Compound  Symmetry  System  Functional  Result
6H-Ba3Cr2MoO9(11-20)  -  -  r²SCAN  H adsorption energy (r2SCAN) -0.487 eV; ΔE_CO* (r2SCAN) -0.95 eV; E_ads(H) − E_ads(CO) (r²SCAN) 0.46 eV
Ni2Ir5Au2(0001)  No. 164  slab: large  r²SCAN  H adsorption energy (r2SCAN) 0.41 eV; O adsorption energy (r2SCAN) 3.00 eV; r²SCAN adsorption energy difference ΔE_H* − ΔE_O* -2.59 eV
SrCu9Al4  No. 140  slab: large  r²SCAN  H adsorption energy (r2SCAN) -0.44 eV